{"compound": "Li6Hf2Zr5TiNi8In6Pb2", "space_group": "Cm", "system": "temperature: 300, bands: hse06, carriers: electrons, doping: 19", "method": "strained cells' stresses (r2SCAN)", "P-wave modulus (AMSET input) [GPa]": 212}
{"compound": "Ag3CuSi2Te6", "space_group": "P-1", "method": "strained cells' stresses (r2SCAN+rVV10)", "P-wave modulus (AMSET input) [GPa]": 60}
{"compound": "Zn2BiSb3", "space_group": "P41", "system": "temperature: 900, bands: hse06, carriers: electrons, doping: 19", "method": "strained cells' stresses (r2SCAN)", "P-wave modulus (AMSET input) [GPa]": 71}